La4 Rh1 S1 Se2 (space group P2/m, monoclinic)
functional: r2SCAN+rVV10
unit cell volume: 218.5 Å³
number of formula units Z: 1

Ba1 Cl3 H1 (space group P2_1/c, monoclinic)
functional: r2SCAN+rVV10
unit cell volume (20 atoms): 508.0 Å³

C2 Fe3 Ga2 V3 (space group P-4m2, tetragonal)
functional: GGA-PBE
unit cell volume: 117.3 Å³
number of formula units Z: 1

Cs2ZnSnTeSe3 (space group Cm)
functional: GGA-PBEsol
unit cell volume (16 atoms): 521.8 Å³

Ce2 O6 Zr1 (space group P-3m1, trigonal)
functional: SevenNet-l3i5 (machine-learned potential)
unit cell volume (9 atoms): 115.6 Å³

Lu2Ti4O11 (space group C2/c)
functional: r2SCAN meta-GGA
unit cell volume (68 atoms): 788.1 Å³
volume per atom: 11.59 Å³

Pb2 Ta1 (space group Fddd, orthorhombic)
functional: PET-OMat-S (machine-learned potential)
unit cell volume (Z = 16): 1187 Å³

Al2 Ga1 Ta1 (space group I4/mmm, tetragonal)
functional: r2SCAN meta-GGA
unit cell volume (8 atoms): 125.0 Å³

Al3 Sn3 Yb2 (space group Immm, orthorhombic)
functional: r2SCAN meta-GGA
unit cell volume: 350.4 Å³
number of atoms in the cell: 16
volume per atom: 21.90 Å³

ordered Hf0.5Ti0.5Al2 (space group F-43m, cubic)
functional: r2SCAN meta-GGA
unit cell volume: 395.8 Å³
number of atoms in the cell: 24

Sc5CuAg4 (space group P4/mmm)
functional: r2SCAN meta-GGA
unit cell volume: 193.2 Å³
number of formula units Z: 1

K2MgGeS4 (space group C2)
functional: GGA-PBEsol
unit cell volume: 412.0 Å³
number of formula units Z: 2

TiW2TaC4 (space group C2/m)
functional: GGA-PBEsol
unit cell volume: 165.4 Å³
number of formula units Z: 2

Au1 C1 N1 Zr3 (space group P-3m1, trigonal)
functional: r2SCAN meta-GGA
unit cell volume (12 atoms): 184.4 Å³
volume per atom: 15.37 Å³

Bi3 Cl1 O4 (space group C2/c, monoclinic)
functional: r2SCAN meta-GGA
unit cell volume (32 atoms): 610.9 Å³

C1 F5 Y3 (space group P-62m, hexagonal)
functional: GGA-PBEsol
unit cell volume (9 atoms): 127.8 Å³